{"compound": "LaPd3Al2", "space_group": "P6/mmm, hexagonal", "method": "r²SCAN", "cell volume [Å³]": 109.7, "number of atoms in the cell": 6, "volume per atom [Å³]": 18.29}
{"compound": "Hg2ZnSTe2", "space_group": "P3m1, trigonal", "method": "MACE-MPA-0+D3(BJ) (machine-learned potential)", "cell volume [Å³]": 179.7, "number of formula units Z": 1}
{"compound": "Zr3PdSi3", "space_group": "C2/m", "method": "r²SCAN", "volume of the unit cell [Å³]": 483.8, "number of atoms in the cell": 28}
{"compound": "Sr2Pt3CuSn4", "space_group": "P-4m2, tetragonal", "method": "SOGGA", "cell volume [Å³]": 222.6, "number of formula units Z": 1}
{"compound": "BaCaSc2O5", "space_group": "P4/mmm, tetragonal", "method": "HSE06", "volume of the unit cell (9 atoms) [Å³]": 126.5}
{"compound": "ScTiN2", "space_group": "R-3m, rhombohedral", "method": "r²SCAN", "unit cell volume (hexagonal axes) [Å³]": 123.6, "number of atoms in the cell": 12}
{"compound": "RbAuH2", "space_group": "R-3m, rhombohedral", "method": "PBEsol+D3", "remark": "doubtful: it relaxed to a cell whose proportions differ from the given one's by over 8%", "cell volume (hexagonal axes) [Å³]": 275.8, "number of formula units Z": 3}
{"compound": "Li2Co3NbO8", "space_group": "R-3m, rhombohedral", "method": "vdW-DF-cx", "unit cell volume (hexagonal axes) [Å³]": 405.8, "number of atoms in the cell": 42}